GGA-PBE run on B4Dy2OsRe [Pmn2_1] (remark: 4f moments left out) finished: total spin moment = 0.00 μB/formula unit
HSE run on LaNbO6Pt [P2_1/c] finished: total spin moment = 0.00 μB/formula unit
r2SCAN+D4 run on CuLiNbO4 [C2/c] finished: total spin moment = 0.00 μB/formula unit
r²SCAN run on As2CuLiMn2 [P-4m2] finished: total spin moment = 0.00 μB/formula unit
AM05 run on AlCr2Fe [Pmmm] finished: total spin moment = 0.00 μB/formula unit
r²SCAN run on Y2Rh2Ga [Immm] finished: total spin moment = 0.00 μB/formula unit
r²SCAN run on CoMnTa2 [Fm-3m] finished: total spin moment = 1.73 μB/formula unit
r²SCAN run on TiAl3-type InPd3 finished: total spin moment = 0.00 μB/formula unit
OFR2 run on C40Si39Ti [Pm] finished: total spin moment = 0.00 μB/formula unit
rev-vdW-DF2 run on BiSbTe3 [P2/m] finished: total spin moment = 0.00 μB/formula unit
r²SCAN run on HfTi5N6 [C2/m] finished: total spin moment = 0.00 μB/formula unit
TM run on hexagonal iron germanide (remark: other calculations of this phase find no net moment) finished: total spin moment = 1.42 μB/formula unit
r2SCAN+rVV10 run on Br3CsCu2 [Cmcm] finished: total spin moment = 0.00 μB/formula unit
r²SCAN run on O6STe [P-1] finished: total spin moment = 0.00 μB/formula unit
r2SCAN+rVV10 run on Al(SeO3)Cl·6H2O [R3] finished: total spin moment = 0.00 μB/formula unit
GGA-PBEsol run on Ba2MoO6Pb [P4/mmm] finished: total spin moment = 0.00 μB/formula unit